## Zn2CdF2Br4 [No. 139]
HSE results
remark: doubtful: it includes the strain energy of another functional's geometry
formation energy referenced to the I4/mmm phases of Cd3F2Br4 and Zn3F2Br4: -7.292 meV/atom